Calculated properties

r2SCAN with HSE06 band edges predicts that Ge on N's site in MgGeN2 in Cm (site 2a at 0.2 0 0.09) (remark: further charges may be stable) has a transition level above valence band (+2/+1) of 0.23 eV, a transition level below conduction band (+2/+1) of 2.53 eV, a transition level above valence band (+1/0) of 0.87 eV, a transition level below conduction band (+1/0) of 1.89 eV, a transition level above valence band (0/-1) of 2.01 eV and a transition level below conduction band (0/-1) of 0.74 eV.
r2SCAN with HSE06 band edges predicts that Se vacancy in Ag2GaBSe4 in I-4 has a transition level above valence band (+2/0) of 0.44 eV, a transition level below conduction band (+2/0) of 1.50 eV, a transition level above valence band (0/-1) of 1.64 eV, a transition level below conduction band (0/-1) of 0.30 eV, a transition level above valence band (-1/-2) of 1.81 eV and a transition level below conduction band (-1/-2) of 0.12 eV.
r2SCAN with HSE06 band edges predicts that Mg on Cu's site in CuInW2O8 in C2/c (remark: further charges may be stable) has a transition level above valence band (+1/0) of 1.61 eV and a transition level below conduction band (+1/0) of 0.07 eV.
hybrid DFT (HSE06) gives N on the O site adjacent to F on the O site in tetragonal GeO2 a transition level above valence band (+1/0) of 1.68 eV and a transition level below conduction band (+1/0) of 2.06 eV.
PBE0 predicts that the N interstitial adjacent to Si on the Hf site in monoclinic HfO2 has a transition level above valence band (+5/+3) of 0.79 eV, a transition level above valence band (+3/+2) of 1.96 eV, a transition level above valence band (+2/+1) of 2.73 eV and a transition level above valence band (+1/-1) of 3.03 eV.
DD-RSH-CAM gives Mg on Ga's site in luzonite-type In3GaAs4 in P-43m a transition level above valence band (0/-1) of 0.03 eV and a transition level below conduction band (0/-1) of 0.64 eV.
r2SCAN+rVV10 with HSE06 band edges predicts that a Ca monovacancy in CaZn2Sb2 in P-3m1 has a transition level above valence band (0/-1) of 0.01 eV, a transition level below conduction band (0/-1) of 0.49 eV, a transition level above valence band (-1/-2) of 0.04 eV and a transition level below conduction band (-1/-2) of 0.47 eV.
hybrid DFT (HSE06) gives a S monovacancy in AgInS2 in R-3m (remark: further charges may be stable) a transition level above valence band (+2/+1) of 0.87 eV, a transition level below conduction band (+2/+1) of 0.04 eV, a transition level above valence band (+1/0) of 0.90 eV and a transition level below conduction band (+1/0) of 0.01 eV.
r2SCAN+rVV10 with HSE06 band edges predicts that N on the Te site in KAgHfTe2Se in P2_1/m (site 2e at 0.41 0.25 0.63) has a transition level above valence band (0/-1) of 0.03 eV and a transition level below conduction band (0/-1) of 0.59 eV.
r2SCAN+rVV10 with HSE06 band edges predicts that a Te monovacancy in GeAs2Te4 in R-3m (site 6c at 0 0 0.13) (remark: further charges may be stable) has a transition level above valence band (+2/0) of 0.27 eV and a transition level below conduction band (+2/0) of 0.17 eV.
hybrid DFT (HSE06) predicts that As on the O site in Pb2ZrTiO6 in R3m (site 9b at 0.18 0.82 0.8) (remark: further charges may be stable) has a transition level above valence band (+3/-1) of 2.20 eV and a transition level below conduction band (+3/-1) of 1.70 eV.
DD-RSH-CAM predicts that Si on the Al site in ordered In0.25Al0.75P in P-43m has a transition level above valence band (+1/0) of 2.48 eV and a transition level below conduction band (+1/0) of 0.08 eV.
hybrid DFT (HSE06) gives Zr on the Ti site in O60Sr20Ti20 glass (mean over sites) (remark: this method failed its lab check; a learned potential made the glass; the carrier often lies away from the defect) a transition level above valence band (+1/0) of 0.85 eV, a transition level below conduction band (+1/0) of 3.95 eV, a transition level above valence band (0/-1) of 4.06 eV and a transition level below conduction band (0/-1) of 0.75 eV.
r2SCAN+rVV10 with HSE06 band edges predicts that Ba on the Cs site in CsLiHgTe2 in I-4m2 has a transition level above valence band (+1/0) of 1.49 eV and a transition level below conduction band (+1/0) of 0.01 eV.
hybrid DFT (HSE06) gives Sb on the Te site in BaWTeO5F2 in P2_1/c a transition level above valence band (+1/-1) of 2.24 eV and a transition level below conduction band (+1/-1) of 2.29 eV.
PBE0 gives Ge on the Al site adjacent to Ge on the Al site in α-Al2O3 (remark: some electrons of Ge_Al–Ge_Al(-4) may be the host's own) a transition level above valence band (-2/-4) of 8.30 eV.
r2SCAN with HSE06 band edges predicts that La on the Ca site in podlesnoite (BaCa2(CO3)2F2) has a transition level above valence band (+1/-1) of 4.66 eV and a transition level below conduction band (+1/-1) of 2.12 eV.
PBE0 predicts that an Y monovacancy adjacent to Zr on the Y site in cubic Y2O3 (remark: the host may rearrange around Zr_Y–v_Y(+1)) has a transition level above valence band (+1/-2) of 1.93 eV.
DFT (r2SCAN) predicts that Ge on Ga's site next to Hf on Ga's site in beta-Ga2O3 in C2/m (remark: at or just beyond a band edge in HSE06) has a transition level above valence band (+2/0) of 3.32 eV.
r2SCAN+rVV10 with HSE06 band edges gives a Sn-on-Cd antisite in Cd2Sn2AsP3 in C2 (remark: further charges may be stable) a transition level above valence band (+2/+1) of 0.94 eV, a transition level below conduction band (+2/+1) of 0.02 eV, a transition level above valence band (+1/0) of 0.96 eV and a transition level below conduction band (+1/0) of 0.01 eV.
r2SCAN with HSE06 band edges gives La on Hg's site in Cu2HgSnSeS3 in Cm a transition level above valence band (+1/0) of 0.61 eV and a transition level below conduction band (+1/0) of 0.01 eV.
hybrid DFT (HSE06) predicts that the H interstitial adjacent to Y on the Al site in AlN has a transition level above valence band (+1/-1) of 3.40 eV and a transition level below conduction band (+1/-1) of 2.20 eV.
hybrid DFT (HSE06) gives a Se interstitial in chalcopyrite AgAlSe2 a transition level above valence band (+1/0) of 0.30 eV, a transition level below conduction band (+1/0) of 2.00 eV, a transition level above valence band (0/-2) of 2.17 eV and a transition level below conduction band (0/-2) of 0.14 eV.
r2SCAN with HSE06 band edges gives an O monovacancy in Ca2BiO2(AsO4) in Cmc2_1 (site 8b at 0.15 0.5 0.75) (remark: further charges may be stable) a transition level above valence band (+2/0) of 2.37 eV and a transition level below conduction band (+2/0) of 2.16 eV.